| formula | symmetry | functional | result |
|---|---|---|---|
| La1 Ni2 Sb2 | C2/m, #12 | r2SCAN | mean Bader basin volume (La) 22.8 Å³; mean Bader basin volume (Ni) 14.9 Å³; mean Bader basin volume (Sb) 25.2 Å³ |
| kieserite-type MgSeO4·H2O | C2/c, #15 | r2SCAN | mean Bader basin volume (Mg) 4.7 Å³; mean Bader basin volume (H) 1.7 Å³; mean Bader basin volume (Se) 7.9 Å³; mean Bader basin volume (O) 16.1 Å³ |